DFT results

When TaNb2Mo3 (Cmmm, No. 65) is calculated with mBEEF, the unit cell volume is 195.2 Å³ and the number of atoms in the cell is 12.